| Formula | Symmetry | Theory | g(E_F) [per eV per atom] |
|---|---|---|---|
| Sr2AgAuBi2 | No. 187 | r2SCAN+rVV10 | 0.037 |